DFT results

When a Fe4Mn8Y(100) slab (Cm) (YMn4 termination above Mn) is calculated with DFT-r2SCAN, the workfunction is 4.0 eV.
When the (001) surface of PdAg2 (I4/mmm) (17.8 Å film) is calculated with DFT-r2SCAN (remark: doubtful), the workfunction is 4.3 eV.
We ran DFT-r2SCAN on a MoSi3Tc4(211) slab (C2/m) and found that its workfunction is 4.7 eV.
We ran rev-vdW-DF2 on an AgCo(11-20) slab (P3m1) (8.1 Å thin film) and found that its workfunction is 4.5 eV.
We ran DFT-PBEsol on a BCoFe(131) slab (Fmmm) and found that its workfunction is 5.1 eV.
When an Al4Cu3Mn(110) slab (P4/mmm) (4.1 Å thin film) is calculated with DFT-HSE06, the workfunction is 4.3 eV.
When an Al3B2Ru4(210) slab (P4/mmm) (half a plane of Al termination above Ru) is calculated with DFT-r2SCAN, the workfunction is 4.2 eV.
When a MoTa(110) slab (P4mm) (9.0 Å thin film) is calculated with SG4, the workfunction is 4.5 eV.
When a FeGaMn(001) slab (Pnma) (Mn termination above Ga) is calculated with DFT-r2SCAN, the workfunction is 4.2 eV.
When an AuV2(001) slab (C2/m) (17.7 Å thin film) is calculated with DFT-PBEsol, the workfunction is 4.7 eV.
We ran DFT-r2SCAN on an Ag4CaSb2(10-11) slab (R-3m) (half a plane of Ca termination above Ag) and found that its workfunction is 3.6 eV.
When an Au4GeLa2Si3(001) slab (P-4m2) (half a plane of Au termination above La) is calculated with DFT-r2SCAN, the workfunction is 3.6 eV.